Compound	Space group	Method	Result
CrWTa2	#225	r2SCAN meta-GGA	ratio of absorption cross-section to particle volume for a small sphere suspended in water at wavelengths of 400 to 700 nm 11 μm²/μm³; ratio of absorption cross-section to particle volume for a small sphere suspended in water at wavelengths of 700 to 1350 nm 5.2 μm²/μm³
CsB7O12H2	#15	r2SCAN meta-GGA	r2SCAN E_g w/o SOC 6.56 eV